DFT results

Compound & Space group & Functional & Result \\
\hline
Bi$_{2}$WO$_{6}$ (BWO) & C2/m & DFT (PBEsol) & cell volume 495.4 Å³; number of atoms in the cell 36 \\
Cu2PbTe3 & Cm & HSE06 hybrid DFT & cell volume 358.5 Å³; number of formula units Z 2; volume per atom 29.87 Å³ \\